crystal & symmetry & method & remark & result \\
\hline
ScAgCuIn & F$\bar{4}$3m & r²SCAN & - & unit-cell volume 283.0 Å³; number of formula units Z 4 \\
Zr$_2$Co$_2$BiSb & P$\bar{4}$m2 & GGA-PBEsol & - & unit cell volume (Z = 1) 112.4 Å³ \\
AgGeNO & Pmmn & HSE & doubtful: it relaxed to a cell whose proportions differ from the given one's by over 8% & cell volume (Z = 2) 92.20 Å³ \\
Zr3Sn & Pmmn & r²SCAN & - & volume of the conventional unit cell 179.4 Å³; number of atoms in the cell 8 \\
CaTiAs$_2$O$_8$ & P$\bar{3}$ & GGA-PBEsol & - & unit cell volume (12 atoms) 161.7 Å³ \\
Ag$_2$Ti$_4$O$_9$ & C2/m & r²SCAN & - & unit-cell volume 744.6 Å³; number of formula units Z 4 \\
RuRhAl$_5$Si & P$\bar{6}$m2 & r²SCAN & - & volume of the conventional unit cell (8 atoms) 119.4 Å³ \\
double perovskite barium magnesium tungstate & Fm$\bar{3}$m & GGA-PBE & - & cell volume V (40 atoms) 546.4 Å³ \\
ThFe$_2$Ge$_2$ & I4/mmm & r²SCAN & - & conventional cell volume 176.3 Å³; number of atoms in the cell 10 \\
Fr2Au6Se3S & Cm & optPBE-vdW & - & unit cell volume 782.2 Å³; number of atoms in the cell 24 \\
cesium silver bismuth iodide double perovskite & - & GGA-PBEsol & - & unit cell volume (Z = 4) 1702 Å³; volume per atom 42.55 Å³ \\
MgLi$_5$ & P$\bar{6}$2m & r²SCAN & - & unit cell volume 124.0 Å³; number of formula units Z 1 \\
ScClI$_2$ & C2/m & r²SCAN+rVV10 & - & conventional cell volume (Z = 4) 569.4 Å³; volume per atom 35.59 Å³ \\
HfAgAu$_3$ & Amm2 & SOGGA & - & unit-cell volume (20 atoms) 347.7 Å³ \\
KLaZrRuO$_6$ & F$\bar{4}$3m & MACE-MPA-0 (machine-learned potential) & - & unit cell volume (40 atoms) 536.7 Å³; volume per atom 13.42 Å³ \\
TiRu$_2$NiAlSi & I4mm & GGA-PBEsol & - & unit-cell volume 306.2 Å³; number of formula units Z 4; volume per atom 12.76 Å³ \\